PBEsol run on Zr3Ti3CuSe2 (space group #189) finished: unit cell volume = 153.1 Å³, number of atoms in the cell = 9
PET-OMat-S (machine-learned potential) run on MnFeAl2 (space group #123) finished: unit cell volume = 49.16 Å³, number of formula units Z = 1
rVV10 run on FeNb2S6 (space group #8) finished: unit cell volume (Z = 2) = 337.6 Å³, volume per atom = 18.76 Å³
r2SCAN+rVV10 run on Ba3SrZrW3O6N6 (space group #9) finished: unit-cell volume = 1131 Å³, number of formula units Z = 4, volume per atom = 14.14 Å³
r2SCAN run on RbNaCuP (space group P21/m) finished: unit-cell volume = 208.3 Å³, number of formula units Z = 2, volume per atom = 26.04 Å³
LDA run on ordered CoAl0.25Ga0.75 (space group #229) finished: unit cell volume = 177.2 Å³, number of atoms in the cell = 16, volume per atom = 11.08 Å³
PBEsol run on rock salt NiO (remark: not the ground state) finished: cell volume V = 68.96 Å³, number of formula units Z = 4
PBE run on Fe2Rh2N (space group #123) finished: unit cell volume = 59.95 Å³, number of formula units Z = 1, volume per atom = 11.99 Å³
PBE run on Sn2Si6C7Ge (space group #156) finished: unit-cell volume (Z = 1) = 208.3 Å³, volume per atom = 13.02 Å³
PBEsol run on Nb3As (space group #223) finished: unit cell volume = 131.3 Å³, number of formula units Z = 2
PBE run on rock-salt InAs (space group Fm-3m) finished: volume of the unit cell = 190.4 Å³, number of formula units Z = 4
r2SCAN run on Ir4Pb3Ge (space group #25) finished: unit cell volume = 159.0 Å³, number of formula units Z = 1, volume per atom = 19.88 Å³
r2SCAN0 run on spinel Ag2MoO4 finished: volume of the conventional unit cell (56 atoms) = 804.2 Å³
r2SCAN run on Mn3FeNiSi5 (space group #19) finished: cell volume V = 456.0 Å³, number of atoms in the cell = 40
r2SCAN run on Ta6SnSi (space group #200) finished: volume of the conventional unit cell = 141.1 Å³, number of formula units Z = 1, volume per atom = 17.64 Å³
PBEsol run on Bi-IV (space group Cmce) finished: cell volume (16 atoms) = 491.6 Å³
PET-MAD-S 1.6 (machine-learned potential) run on Hg3Zn3Te4Se2 (space group #8) finished: cell volume V (24 atoms) = 716.8 Å³
r2SCAN run on CsGaO2 (space group I-42d) finished: cell volume V (16 atoms) = 285.6 Å³
r2SCAN run on Eu2SiN3 (space group #64) finished: cell volume (Z = 8) = 669.1 Å³
PW91 run on ordered Sn0.25Ge0.25Si0.5O2 (space group #5) finished: unit cell volume (24 atoms) = 360.0 Å³
PBEsol run on Ti4Zn3Ga (space group #47) finished: volume of the conventional unit cell = 119.1 Å³, number of formula units Z = 1, volume per atom = 14.89 Å³
r2SCAN+rVV10+SOC run on VWMo2Si8 (space group #35) finished: unit-cell volume (24 atoms) = 315.1 Å³
PBE run on AcPt3Zn2 (space group P6/mmm) finished: cell volume V (6 atoms) = 113.4 Å³
r2SCAN run on Ti3Cr2Si3 (space group #193) finished: volume of the conventional unit cell = 218.9 Å³, number of formula units Z = 2, volume per atom = 13.68 Å³